Simulation summary

trigonal YAlN$_2$ in P3m1 by AM05 => conventional cell volume (Z = 2) 112.9 Å³, volume per atom 14.11 Å³
tetragonal MgLaScO$_4$ in I4mm by MACE-MPA-0 (machine-learned potential) => conventional cell volume 176.8 Å³, number of formula units Z 2
rhombohedral Sr$_2$HgO$_3$ in R$\bar{3}$m by HSE => conventional cell volume (hexagonal axes) 345.0 Å³, number of formula units Z 3, volume per atom 19.16 Å³
Sn3SeTe2 in C2/c by PET-OMat-S (machine-learned potential) => conventional cell volume (24 atoms) 747.0 Å³
tetragonal Cu$_3$NbTe$_4$ in I$\bar{4}$2m by r²SCAN => conventional cell volume (Z = 2) 431.5 Å³, volume per atom 26.97 Å³
LuInC₃N₆ in R3 by TPSSh => conventional cell volume (hexagonal axes, 33 atoms) 478.2 Å³, volume per atom 14.49 Å³
monoclinic RuIr$_3$Pt$_2$Ni$_2$Si$_8$ in Cm by N12 => conventional cell volume (Z = 2) 417.0 Å³
CeCu₂Pb₂ in I4/mmm by r²SCAN => conventional cell volume 230.2 Å³, number of formula units Z 2
hexagonal Mg$_2$RuGa in P6$_3$/mmc by r²SCAN => conventional cell volume 140.1 Å³, number of atoms in the cell 8
RuSbS in P21/c by r²SCAN => conventional cell volume 221.8 Å³, number of formula units Z 4, volume per atom 18.48 Å³
rhombohedral BiTaMo$_2$O$_{11}$ in R3 by r2SCAN+rVV10 => conventional cell volume (hexagonal axes) 688.5 Å³, number of atoms in the cell 45
monoclinic Sb$_7$AsS$_{12}$ in Pm by PBE+D3(BJ) => conventional cell volume (Z = 1) 463.1 Å³